{"formula": "NH4SCN", "sg": "No. 14", "xc": "r2SCAN+rVV10", "field gradient Vzz (C) [×10²¹ V/m²]": -3.50, "field gradient's asymmetry (C)": 0.06, "field gradient Vzz (S) [×10²¹ V/m²]": 21.5, "field gradient's asymmetry (S)": 0.05, "quadrupole coupling size (S) [MHz]": 36.0, "highest NQR line (S) [MHz]": 18.0}
{"formula": "Im-3m Mo (110) deposited on P63/mmc Mg (0001)", "xc": "r2SCAN+rVV10", "work of separation [J/m²]": 2.66, "shortest distance across [Å]": 2.72, "contact potential [eV]": 0.823}
{"formula": "Ba2ZnUTe5", "sg": "Cmc21", "xc": "r2SCAN+rVV10", "field gradient Vzz (Zn) [×10²¹ V/m²]": 3.91, "field gradient's asymmetry (Zn)": 0.85, "quadrupole coupling size (Zn) [MHz]": 11.5, "highest NQR line (Zn) [MHz]": 3.13}
{"formula": "Cs3AlAs2", "sg": "P21/c", "xc": "r2SCAN+rVV10", "energy of formation [eV/atom]": -0.69}